Cu2Cd3O5 (C2/c), start: r²SCAN+U by G0W0 from r2SCAN+U => splitting between majority- and minority-spin CBMs (r²SCAN+U+G0W0) 0.20 eV, valence band edge spin splitting (G0W0 on r2SCAN+U) 0.77 eV